DFT results

Calculations on TaNi2B2 (I4/mmm) with r2SCAN meta-GGA yield a G of 184 GPa, a Young's modulus of 458 GPa, a transverse contraction ratio of 0.24, a ρ of 11.1 g/cm^3, a bulk modulus B of 298 GPa and a universal elastic anisotropy index of 0.18.

Calculations on Zn2SiO4 phase II (temperature: 300) with r2SCAN meta-GGA yield a r2SCAN Boltzmann-transport lattice thermal conductivity κl along the best-conducting direction at 300 K of 11.06 W/m·K, an isotope-pure κph at T = 300 K, averaged over directions (BTE, r2SCAN) of 10.78 W/m·K, a 4-phonon to total scattering rate ratio for heat-carrying modes (phonon BTE, r2SCAN, 300 K) of 6.2 %, a thermal-conductivity-weighted median phonon mean free path at 300 K from r2SCAN BTE calculations of 79.8 nm, a lattice thermal conductivity κa at 300 K from r2SCAN BTE calculations of 10.25 W/m·K and a lattice thermal cond. κ_latt ∥ b (T = 300 K, r2SCAN, Boltzmann eq.) of 10.25 W/m·K.